ZnV3O7 in #2, 300 K by r²SCAN+U => median free path (heat carriers) 15 nm, median speed (heat carriers) 2.9 km/s, median lifetime (heat carriers) 3.7 ps
ZnRh2Se4 in #227, thulium substitutional on zinc by DFT-HSE06 (remark: further charges may be stable; 4f levels left out) => transition level above valence band (+1/0) 1.31 eV, transition level below conduction band (+1/0) 0.02 eV